At the r2SCAN level, NaSeH in R3m shows a bulk over shear modulus of 2.52, a longitudinal sound speed of 3.22 km/s, a transverse sound speed of 1.64 km/s, a mean sound speed of 1.84 km/s, a Debye temperature of 204 K and a minimum lattice thermal conductivity of 0.50 W/(m K).

At the r2SCAN+U level, MnSbO$_{4}$ in Pbcn shows a bulk over shear modulus of 2.34, a longitudinal sound speed of 6.65 km/s, a transverse sound speed of 3.47 km/s, a mean sound speed of 3.88 km/s, a Debye temperature of 517 K and a minimum lattice thermal conductivity of 1.5 W/(m K).

According to r2SCAN+rVV10, Cu$_{2}$InGaTe$_{4}$ in I$\bar{4}$2m has a bulk over shear modulus of 2.25, a longitudinal sound speed of 3.81 km/s, a transverse sound speed of 2.01 km/s, a mean sound speed of 2.25 km/s, a Debye temperature of 220 K and a minimum lattice thermal conductivity of 0.47 W/(m K).

At the r2SCAN+rVV10 level, Ba$_{3}$CaS$_{4}$ in Cmmm shows a bulk over shear modulus of 1.72, a longitudinal sound speed of 4.69 km/s, a transverse sound speed of 2.68 km/s, a mean sound speed of 2.98 km/s, a Debye temperature of 285 K and a minimum lattice thermal conductivity of 0.58 W/(m K).